Task: estimate the DFT-LDA result for Cs₂Sr₂PBi (P4mm).
Answer: unit cell volume (6 atoms) 243.4 Å³

Q: What does DFT-LDA give for MgIn₂ (R32)?
A: The unit cell volume (hexagonal axes, 18 atoms) is 425.2 Å³.

Task: estimate the MACE-MPA-0 (machine-learned potential) result for K₂TaNbO₆ (Pmm2).
Answer: unit cell volume 133.8 Å³, number of formula units Z 1 and volume per atom 13.38 Å³

Task: estimate the CHGNet 0.3.0 (machine-learned potential) result for tungsten (W).
Answer: unit cell volume (2 atoms) 32.32 Å³

Task: estimate the r²SCAN result for K2FeSiO4 (Pc).
Answer: unit cell volume (16 atoms) 232.0 Å³

Q: What does GGA-PBEsol give for Li₉NS₃ (Pm3̄m)?
A: The unit cell volume (Z = 1) is 162.3 Å³.

Q: What does r2SCAN+rVV10 give for BiCuSe2 (Pnma)?
A: The unit cell volume (Z = 4) is 393.8 Å³ and the volume per atom is 24.61 Å³.

Q: What does r2SCAN+rVV10 give for SeO2 (P212121)?
A: The unit cell volume (12 atoms) is 171.7 Å³.

Q: What does GGA-PBEsol give for YRu₂GaC (Cmcm)?
A: The unit cell volume is 306.7 Å³ and the number of formula units Z is 4.

Q: What does MACE-MPA-0+D3(BJ) (machine-learned potential) give for MgBiSbSe₄ (C2/m)?
A: The unit cell volume is 731.3 Å³, the number of atoms in the cell is 28 and the volume per atom is 26.12 Å³.

Q: What does PET-OMat-S (machine-learned potential) give for CaFeSn (P4/nmm)?
A: The unit cell volume is 140.3 Å³, the number of atoms in the cell is 6 and the volume per atom is 23.39 Å³.

Task: estimate the mBEEF result for Ag₃Cd₂BiO₆ (C2/m).
Answer: unit cell volume (Z = 2) 387.4 Å³

Task: estimate the MACE-MPA-0 (machine-learned potential) result for CoFe (P2₁/m).
Answer: unit cell volume 46.41 Å³, number of formula units Z 2 and volume per atom 11.60 Å³

Q: What does r²SCAN give for ZrNi₁₂B₆ (R3̄m)?
A: The unit cell volume (hexagonal axes, Z = 3) is 548.3 Å³.

Q: What does r2SCAN+D3(BJ) give for InBAsSb (R3m)?
A: The unit cell volume (hexagonal axes, 12 atoms) is 275.1 Å³.

Task: estimate the SevenNet-l3i5 (machine-learned potential) result for CoPt2Pd2 (I4mm).
Answer: unit cell volume (Z = 2) 146.5 Å³